First-principles data

1. CdHgSSe in Cm, #8, point defect Bi_S (site 1 of 4), sublattice concentration 1/8: SOGGA11-X computed electronic gap between occupied and empty levels 0.000 eV, total spin magnetic moment of the cell 1 μB, highest spin moment of any atom 0.318 μB
2. M'-LuTaO₄, point defect Sr_Lu, sublattice concentration 1/4: DD-r²SCANH computed electronic gap between occupied and empty levels 0.000 eV, total spin magnetic moment of the cell 1 μB, highest spin moment of any atom 0.134 μB
3. Ba2V3O9 in P21, Cl substituting for O (site 9 of 9), 1 in 18: HSE06 computed electronic gap between occupied and empty levels 2.776 eV, total spin magnetic moment of the cell 3 μB, highest spin moment of any atom 1.610 μB
4. Mg4NiB15 in Cm, middle pair: HSE06 computed electronic gap between occupied and empty levels 0.000 eV